Computed values

- Bi2ZnO6 [P42/mnm]: r2SCAN quadrupole coupling size (Zn) 5.07 MHz, highest NQR line (Zn) 1.48 MHz
- Mg3ZrTi2N6 [C2/m]: r2SCAN quadrupole coupling size (Ti) 1.25 MHz, highest NQR line (Ti) 0.267 MHz
- Ta4CoZn [P4/mcc]: r2SCAN quadrupole coupling size (Co) 13.3 MHz, highest NQR line (Co) 2.85 MHz, field gradient Vzz (Zn) 2.23 ×10²¹ V/m², field gradient's asymmetry (Zn) 0.00, quadrupole coupling size (Zn) 6.57 MHz, highest NQR line (Zn) 1.97 MHz
- Sr2MnPt4Ge3 [P-4m2]: r2SCAN quadrupole coupling size (Mn) 26.9 MHz, highest NQR line (Mn) 8.08 MHz
- Ba2MnScSe5 [Cmc21]: r2SCAN+rVV10 quadrupole coupling size (Sc) 7.58 MHz, highest NQR line (Sc) 1.52 MHz
- Sc2MgAu4Zn [R-3m]: r2SCAN quadrupole coupling size (Mg) 0.724 MHz, highest NQR line (Mg) 0.217 MHz, field gradient Vzz (Zn) 0.34 ×10²¹ V/m², field gradient's asymmetry (Zn) 0.00, quadrupole coupling size (Zn) 0.992 MHz, highest NQR line (Zn) 0.298 MHz
- strontium palladium tin germanide (SrPdSnGe$_{2}$) [I4mm]: r2SCAN quadrupole coupling size (Pd) 13.6 MHz, highest NQR line (Pd) 4.07 MHz, field gradient Vzz (Sn) -7.74 ×10²¹ V/m², field gradient's asymmetry (Sn) 0.00, field gradient Vzz (Ge) 9.24 ×10²¹ V/m², field gradient's asymmetry (Ge) 0.20
- Mo-Co-Ru compound MoCo$_{2}$Ru [Pmm2]: r2SCAN quadrupole coupling size (Ru) 10.5 MHz, highest NQR line (Ru) 2.78 MHz
- Mg8Ga2Al [Immm]: r2SCAN quadrupole coupling size (Al) 1.53 MHz, highest NQR line (Al) 0.418 MHz
- As2 K1 O8 Ta1 [C2/m]: r2SCAN quadrupole coupling size (Ta) 700 MHz, highest NQR line (Ta) 140 MHz, field gradient Vzz (As) -13.1 ×10²¹ V/m², field gradient's asymmetry (As) 0.17, quadrupole coupling size (As) 98.5 MHz, highest NQR line (As) 49.5 MHz
- Pt-Ga-Bi compound Pt$_{2}$GaBi [P2$_{1}$/m]: r2SCAN quadrupole coupling size (Bi) 24.8 MHz, highest NQR line (Bi) 4.11 MHz
- thallium bismuth scandium sulfide (Tl$_{3}$Bi$_{2}$ScS$_{6}$) [C2/m]: r2SCAN+rVV10 quadrupole coupling size (Sc) 3.02 MHz, highest NQR line (Sc) 0.614 MHz
- BaPt5Ga2 [Immm]: r2SCAN quadrupole coupling size (Ga) 24.1 MHz, highest NQR line (Ga) 13.9 MHz
- lithium strontium tin bromide (Li$_{2}$SrSnBr$_{6}$) [C2/c]: r2SCAN+rVV10 quadrupole coupling size (Sr) 12.2 MHz, highest NQR line (Sr) 1.99 MHz, field gradient Vzz (Sn) 1.91 ×10²¹ V/m², field gradient's asymmetry (Sn) 0.78
- RbSr2AtO6 [R-3]: r2SCAN quadrupole coupling size (O) 8.68 MHz, highest NQR line (O) 2.60 MHz
- hafnium tantalum carbide (HfTaC$_{2}$) [P4/mmm]: r2SCAN quadrupole coupling size (Ta) 577 MHz, highest NQR line (Ta) 124 MHz